According to r2SCAN meta-GGA, triclinic Co7Al12 (P-1) has a net magnetic moment of 0.00 μB/atom. At the r2SCAN+U level, trigonal CaLa2Mn3O9 (P-3c1) shows a net magnetic moment of 0.73 μB/atom. At the r2SCAN meta-GGA level, orthorhombic MgZr2Ir2 (Immm) shows a mean Bader basin volume (Mg) of 5.8 Å³, a mean Bader basin volume (Zr) of 14.7 Å³ and a mean Bader basin volume (Ir) of 28.8 Å³. According to HSE06 hybrid DFT, α-Ga4GeO8 has a computed least direct gap of 4.27 eV and a computed band gap with spin-orbit coupling of 4.25 eV. According to r2SCAN meta-GGA, A15 Nb3Ga (Pm-3n) has a formation energy of -0.24 eV/atom. According to r2SCAN+rVV10, Ba2Sr4As3F2 (I4/mmm) has a states at the Fermi level per eV per atom of its element (Ba 5d) of 0.50, a states at the Fermi level per eV per atom of its element (Sr 4d) of 0.32, a states at the Fermi level per eV per atom of its element (As 4s) of 0.005, a states at the Fermi level per eV per atom of its element (As 4p) of 0.049 and a states at the Fermi level per eV per atom of its element (F 2p) of 0.020. According to r2SCAN meta-GGA, trigonal Ti3VAl2N2 (P3m1) has an elastic constant (C11) of 329 GPa, an elastic constant (C12) of 65.6 GPa, an elastic constant (C13) of 89.1 GPa, an elastic constant (C33) of 322 GPa, an elastic constant (C44) of 141 GPa and an elastic constant (C14) of 1.9 GPa. At the r2SCAN meta-GGA level, orthorhombic CuCoSnS4 (Imma) shows a mean on site force constant (Cu) of 63 N/m, a mean on site force constant (Co) of 214 N/m, a mean on site force constant (Sn) of 206 N/m and a mean on site force constant (S) of 161 N/m. At the r2SCAN meta-GGA level, Y2Co2SnSiC (Cm) shows a formation energy of -0.54 eV/atom. According to r2SCAN meta-GGA, Ca2SnO2Se2 (C2/m) (remark: elastically unstable) has a density of 4.70 g/cm³. At the r2SCAN meta-GGA level, trigonal CaCO3 (P321) shows a spontaneous polarisation of 0.0 μC/cm². At the B3LYP level, tetragonal KCoO2 (P4/nmm) (remark: not the ground state) shows a lowest optical phonon at the zone centre (negative if imaginary) of 104.0 cm⁻¹. At the r2SCAN+rVV10 level, a film of Ca (111) on SrIn2P2 (0001) (remark: this method failed a lab check: work of separation) shows a work of separation of 2.39 J/m². At the r2SCAN meta-GGA level, monoclinic Rh2ZnAl8 (C2/m) shows an electrons per atom (filled shells, Rh 4d) of 8.5, a band centre from the Fermi level (filled shells, Rh 4d) of -3.30 eV, an electrons per atom (filled shells, Zn 3d) of 9.9, a band centre from the Fermi level (filled shells, Zn 3d) of -7.93 eV, an electrons per atom (filled shells, Al 3p) of 2.2 and a band centre from the Fermi level (filled shells, Al 3p) of -4.10 eV. According to r2SCAN+SOC, the neutral N interstitial in tetragonal La8RhGe5 (I-4) (28-atom cell, from the pure elements) (remark: doubtful: it includes the strain energy of another functional's geometry) has a formation energy of -1.79 eV. At the r2SCAN meta-GGA level, Zr4CuGa (P4/mcc) shows an electrons per atom (filled shells, Ga 4p) of 2.5 and a band centre from the Fermi level (filled shells, Ga 4p) of -2.18 eV. At the GAM level, monoclinic PbSn4Se5 (C2/m) (+1.2% biaxial strain in the (001) plane) shows an energy relative to the unstrained cell of 1.999 meV/atom and a mean in-plane stress, positive in tension of 0.895 GPa. According to r2SCAN+U, monoclinic Sr2MnSn2O8 (C2/m) (at 300 K) has a lattice thermal conductivity within one 100 nm grain (a) of 4.0 W/(m K), a lattice thermal conductivity within one 100 nm grain (b) of 6.3 W/(m K) and a lattice thermal conductivity within one 100 nm grain (c) of 5.3 W/(m K). At the r2SCAN with HSE06 band edges level, a F atom occupying an O lattice site in monoclinic V2WO8 (Cm) (site 2a at 0.0 0 0.62) (remark: further charges may be stable) shows a unpaired electrons (charge +1) of 0.00 and a unpaired electrons (charge 0) of 1. At the PBEsol, with HSE06's band energies level, trigonal GaSiO3 (P-31m) shows a weighted electron mobility, the mobility times the density-of-states mass to the power 3/2 of 42 cm²/(V s) and an electron mobility along c of 200 cm²/(V s). According to r2SCAN meta-GGA, Sr3Zn3Ga (C2/m) has a shear modulus of 17.1 GPa, a Young's modulus of 43.5 GPa, a Poisson ratio of 0.27, a density of 4.50 g/cm³, a hydrostatic bulk modulus of 30.9 GPa and a universal anisotropy index of 0.29. According to r2SCAN meta-GGA, Na6MgS4 (P63mc) has a distance to the next valence band of 0.08 eV. At the r2SCAN meta-GGA level, rhombohedral NiPd2Au (R-3m) shows a magnetisation of 0.30 T and a spin polarisation at Fermi level of -47 %. At the r2SCAN+rVV10 level, rhombohedral NaSmSe2 (R-3m) shows a bulk over shear modulus of 1.52, a longitudinal sound speed of 3.90 km/s, a transverse sound speed of 2.31 km/s, a mean sound speed of 2.56 km/s, a Debye temperature of 256 K and a minimum lattice thermal conductivity of 0.54 W/(m K).